At the r2SCAN shifted to the HSE06 gap level, AgHfO$_{7}$Si$_{2}$ [C2, monoclinic] shows a refractive index at 589 nm (at 37° from c) of 2.10, a refractive index at 589 nm (along b) of 2.82 and a refractive index at 589 nm (at 50° from a) of 2.88.